{"compound": "Au4Sc4La5", "space_group": "I4/m, no. 87", "method": "r2SCAN", "E_above_hull [meV atom⁻¹]": 94, "cohesive energy of the solid [eV per atom]": 4.34, "DOS at EF [per eV per atom]": 0.86, "bare Sommerfeld coefficient [mJ/(mol K²)]": 26.4, "mass density [g/cm³]": 7.80, "ΔEf with SOC [eV per atom]": -0.567}
{"compound": "LaCo2P2", "space_group": "P4/nmm", "system": "(100) surface, 6.0 Å film", "method": "PBEsol+DMFT", "electronic specific heat coefficient [mJ/(mol K²)]": 19.630}
{"compound": "IrSrAs2", "space_group": "Cmcm, no. 63", "method": "r2SCAN", "E_above_hull [meV atom⁻¹]": 52, "cohesive energy of the solid [eV per atom]": 4.48, "DOS at EF [per eV per atom]": 0.40, "bare Sommerfeld coefficient [mJ/(mol K²)]": 3.76, "mass density [g/cm³]": 8.33, "ΔEf with SOC [eV per atom]": -0.814}
{"compound": "In3Pd4Ca", "space_group": "P4/mmm, no. 123", "method": "r2SCAN", "E_above_hull [meV atom⁻¹]": 40, "cohesive energy of the solid [eV per atom]": 3.85, "DOS at EF [per eV per atom]": 0.38, "bare Sommerfeld coefficient [mJ/(mol K²)]": 7.20, "mass density [g/cm³]": 9.21}
{"compound": "InNi2Ti2", "space_group": "P4_2/mnm, no. 136", "method": "r2SCAN", "E_above_hull [meV atom⁻¹]": 0.0, "cohesive energy of the solid [eV per atom]": 4.66, "DOS at EF [per eV per atom]": 0.63, "bare Sommerfeld coefficient [mJ/(mol K²)]": 7.40, "mass density [g/cm³]": 7.40}
{"compound": "AlAu2Pd4", "space_group": "P1, no. 1", "method": "r2SCAN", "E_above_hull [meV atom⁻¹]": 37, "cohesive energy of the solid [eV per atom]": 4.22, "DOS at EF [per eV per atom]": 0.34, "bare Sommerfeld coefficient [mJ/(mol K²)]": 5.53, "mass density [g/cm³]": 12.96, "ΔEf with SOC [eV per atom]": -0.387}
{"compound": "GaInAg2S4", "space_group": "I-4, no. 82", "method": "r2SCAN", "Cv(50 K) [J/(mol K)]": 69.6, "Cv(100 K) [J/(mol K)]": 118.4, "Cv(200 K) [J/(mol K)]": 167.2, "Cv(298 K) [J/(mol K)]": 183.2, "Cv(600 K) [J/(mol K)]": 195.2, "Cv(1000 K) [J/(mol K)]": 197.6}
{"compound": "Ba5Sr24", "space_group": "R3m", "method": "r2SCAN", "E_above_hull [meV atom⁻¹]": 27, "cohesive energy of the solid [eV per atom]": 1.82, "DOS at EF [per eV per atom]": 0.91, "bare Sommerfeld coefficient [mJ/(mol K²)]": 62.1, "mass density [g/cm³]": 2.66}